compound & symmetry & system & theory & remark & result \\
\hline
C6H8AgBF4N4 & P-1 & - & r²SCAN+rVV10 & - & nearest neighbours (N–H) 1.01 Å; nearest neighbours (C–H) 1.08 Å; nearest neighbours (C–N) 1.34 Å; nearest neighbours (B–F) 1.39 Å; nearest neighbours (Ag–N) 2.12 Å \\
Sn2WMoS8 & P3m1 & - & r²SCAN+rVV10 & - & lowest optical phonon at the zone centre (negative if imaginary) -35.19 cm⁻¹ \\
amorphous Si63La37 oxide & - & - & DFT-HSE06 & a learned potential made the glass & calculated gap with tail states 5.844 eV \\
PtYMg$_5$ & Cmcm & calcium dopant on a magnesium site (10-fold site), substitution level 1/30 & DFT-HSE06 & - & substitution energy 0.2 eV \\